## La$_3$Ga$_5$ (Cmcm)
DFT (r2SCAN) results
4p-projected electron count per Ga site in the occupied bands: 2.0
Ga 4p-band center vs. E$_F$ (occupied states): -2.16 eV

## FrScSe$_2$ (P6$_3$/mmc), substitutional Ra on the Fr site, 1 of 8 replaced
HISS results
remark: doubtful
net spin magnetisation per cell: 0.500 Bohr magnetons
largest local spin magnetic moment μ$_{spin}$: 0.029 Bohr magnetons